NaSr4V3O12 (space group Im-3m) was studied in DFT-r2SCAN, where its total magnetization equals 0.00 μB per formula unit.
Co2NiAg (space group I4/mmm) was studied in AM05 (remark: another spin order may be lower), where its total magnetization equals 3.94 μB per formula unit.
Within DFT-r2SCAN, Co2TiGe (space group Fm-3m) is found to have a total magnetization of 2.0 μB per formula unit.
Within DFT-r2SCAN, SrYbSi4N7 (space group P63mc) is found to have a total magnetization of 1.00 μB per formula unit.
Within r2SCAN+rVV10, ThV6Sn6 (space group P6/mmm) is found to have a total magnetization of 0.00 μB per formula unit.
Within DFT-r2SCAN, Mg4CdIn (space group P4/mmm) is found to have a total magnetization of 0.00 μB per formula unit.
Fe2B (space group I4/mcm) was studied in DFT-PBEsol, where its total magnetization equals 3.28 μB per formula unit.
V2SiO5 (space group I41/amd) was studied in DFT-HSE06 (remark: other calculations of this phase find no net moment), where its total magnetization equals 4.0 μB per formula unit.
Sr2GaAl (space group P63/mmc) was studied in r2SCAN+rVV10, where its total magnetization equals 0.00 μB per formula unit.
Within DFT-r2SCAN, KCo2O3 (space group R-3m) (remark: another spin order may be lower) is found to have a total magnetization of 2.00 μB per formula unit.
Within DFT-r2SCAN, DyCuGe (space group P63mc) (remark: 4f moments left out) is found to have a total magnetization of 0.00 μB per formula unit.
Within PBE+U, FeSn3O2F10 (space group C2/m) (remark: another spin order may be lower) is found to have a total magnetization of 4.58 μB per formula unit.
Hf2Te3S3 (space group Pm) was studied in r2SCAN+rVV10, where its total magnetization equals 0.00 μB per formula unit.
HfIrCoAl (space group F-43m) was studied in r2SCAN-L (remark: other calculations of this phase find no net moment), where its total magnetization equals 1.0 μB per formula unit.
SrGeTeO6 (space group P312) was studied in DFT-r2SCAN, where its total magnetization equals 0.00 μB per formula unit.
TiCo (space group Pm-3m) was studied in DFT-PBEsol (remark: not the ground state; doubtful), where its total magnetization equals 0.74 μB per formula unit.
Within DFT-r2SCAN, MnCo2Ni (space group I-4m2) (remark: another spin order may be lower) is found to have a total magnetization of 7.84 μB per formula unit.
Within OFR2, Pt4Ga2AlGe (space group Pmn21) is found to have a total magnetization of 0.00 μB per formula unit.
Cs2NiAs2 (space group Cmcm) was studied in DFT-PBE, where its total magnetization equals 0.00 μB per formula unit.
Within PW91+U, Sr2CoTeO6 (space group I4/m) (remark: another spin order may be lower) is found to have a total magnetization of 3.0 μB per formula unit.
Within DFT (LDA), MnCdAl2 (space group I4/mmm) (remark: not the ground state) is found to have a total magnetization of 1.05 μB per formula unit.
Within vdW-DF-C09, Cu3CdHfO6 (space group R3m) is found to have a total magnetization of 0.00 μB per formula unit.
GeIrSe (space group P21/c) was studied in r2SCAN+rVV10, where its total magnetization equals 0.00 μB per formula unit.
Within PBE+U, GdCo9Ge4 (space group I4/mcm) is found to have a total magnetization of 0.34 μB per formula unit.
Within DFT-r2SCAN, HfO(ClO2)2 (space group I212121) is found to have a total magnetization of 0.00 μB per formula unit.
LuDyO4 (space group Cm) was studied in TM (remark: another spin order may be lower), where its total magnetization equals 5.00 μB per formula unit.
GaRuNbO6 (space group P21) was studied in DFT-r2SCAN, where its total magnetization equals 0.00 μB per formula unit.
Within r2SCAN+rVV10, Ba2InO3F (space group I4mm) is found to have a total magnetization of 0.00 μB per formula unit.
Hf4CrCN4 (space group R3m) was studied in DFT-PBEsol (remark: another spin order may be lower), where its total magnetization equals 2.08 μB per formula unit.
Within r2SCAN+U+rVV10, wolframite-type NiWO4 is found to have a total magnetization of 0.00 μB per formula unit.
Within r2SCAN+rVV10, KBi2O4 (space group R32) is found to have a total magnetization of 0.00 μB per formula unit.